formula; method; closest atomic contact across the interface [angstrom]; dipole potential step across the interface [eV]
Yb3Si5(10-10)/BeO(10-10) stack; r²SCAN+rVV10; 2.33; -0.13